When SnIn2Te4 (I-4, #82) is calculated with r2SCAN+rVV10, the net magnetization is 0.00 μB/atom.

We ran r2SCAN on PtHoSb (F-43m, #216) (remark: signs depend on the cell's orientation) and found that its piezoelectric matrix element e14 (stress-charge form) is 0.34 C/m².

We ran r2SCAN on AuPt3Si6 (R-3m, #166) and found that its V/N is 16.4 Å3/atom.

We ran HSE06 on a Ni atom occupying an Al site in a-Al3NO3 (remark: this method failed its lab check in oxides; a learned potential made the glass; often metastable) and found that its standard deviation of the (-1/-2) charge transition level above the VBM across sites is 0.78 eV.

We ran r2SCAN on monocalcium aluminate (P21/m, #11) and found that its formation energy is -3.33 eV/atom. When CaAl2O4 (orthorhombic) is measured, the formation enthalpy is -2326 kJ/mol.

We ran HSE06 + spin-orbit coupling on n-type carriers in PdY6Br10 (P-1, #2) and found that its S at carrier concentration 1e+18 cm⁻³ and T = 600 K is -612 μV K⁻¹, its S at carrier concentration 1e+19 cm⁻³ and T = 600 K is -425 μV K⁻¹, its S at carrier concentration 1e+20 cm⁻³ and T = 600 K is -238 μV K⁻¹ and its S at carrier concentration 1e+21 cm⁻³ and T = 600 K is -79 μV K⁻¹.

When Mg3Ni2In7 (Cmmm) is calculated with r2SCAN, the first-neighbor distance r(Ni–In) is 2.61 angstrom, the first-neighbor distance r(Mg–Ni) is 2.73 angstrom and the first-neighbor distance r(Mg–In) is 2.97 angstrom.

When Bi2Au2KCs3 (Pm, #6) is calculated with r2SCAN+rVV10, the formation energy is -0.52 eV/atom.

When AlCd2CuS4 (I-4, #82) is calculated with PET-MAD-S 1.6 (machine-learned potential), the C44 is 35.83 GPa, the ω_max(Γ) of the simulation cell is 429.6 1/cm, the Poisson's ratio (Voigt–Reuss–Hill average) is 0.348, the polycrystalline longitudinal elastic wave velocity vl is 4.869 km s⁻¹, the isotropic aggregate VS is 2.352 km s⁻¹ and the Debye temperature from elastic wave velocities is 282.9 K.

We ran r2SCAN+U on manganese gallate (I-4, #82) (temperature: 600 K) and found that its lattice contribution to the thermal conductivity along a within one grain of size 100 nm is 4.2 W/(m K), its lattice thermal conductivity κL of an individual 100 nm crystallite along the b axis is 4.2 W/(m K) and its κL along c in a single 100 nm grain is 5.6 W/(m K).

When Mn6Rh5Pt (Cmmm) is calculated with r2SCAN, the (ρλ)_max (worst transport axis) is 34.1 ×10⁻¹⁶ Ω m².

When Sc6CO2N3 (C2/m, #12) is calculated with r2SCAN, the (ρλ)_max (worst transport axis) is 24.4 ×10⁻¹⁶ Ω m².